Calculated properties

Q: What does DFT-r2SCAN give for Ta2Ir5Pd in P4/mmm?
A: The unit cell volume (Z = 1) is 118.9 Å³.

Q: What does DFT-PBEsol give for Hf4SnO10 in C2/m?
A: The unit cell volume is 319.1 Å³ and the number of atoms in the cell is 30.

Task: estimate the PET-MAD-S 1.6 (machine-learned potential) result for Li2MgPb in P6_3/mmc.
Answer: unit cell volume 180.9 Å³, number of formula units Z 2 and volume per atom 22.61 Å³

Q: What does r2SCAN+rVV10 give for Th2VN3 in Immm?
A: The unit cell volume (Z = 2) is 176.3 Å³.

Task: estimate the DFT-PBEsol result for Ca2SbI in P3m1.
Answer: unit cell volume (Z = 1) 151.0 Å³

Q: What does DFT-HSE06 give for ZrNi2Si2 in Fmmm?
A: The unit cell volume is 270.1 Å³ and the number of atoms in the cell is 20.

Task: estimate the DFT-r2SCAN result for Cr3Se5 in P2/m.
Answer: unit cell volume 165.2 Å³, number of formula units Z 1 and volume per atom 20.65 Å³

Q: What does DFT-r2SCAN give for beta-AgMgSb in P4/nmm?
A: The unit cell volume is 135.2 Å³ and the number of formula units Z is 2.

Task: estimate the DFT-r2SCAN result for MgNi3O6 in Cmmm.
Answer: unit cell volume (20 atoms) 182.2 Å³

Q: What does DFT-r2SCAN give for Ba3CaPa2O9 in P-3m1?
A: The unit cell volume is 258.4 Å³, the number of formula units Z is 1 and the volume per atom is 17.23 Å³.

Q: What does EAM (force field) give for TaNi5 in F-43m?
A: The unit cell volume (24 atoms) is 284.6 Å³ and the volume per atom is 11.86 Å³.

Q: What does SevenNet-l3i5 (machine-learned potential) give for SnTi3O8 in Cmmm?
A: The unit cell volume (24 atoms) is 268.5 Å³.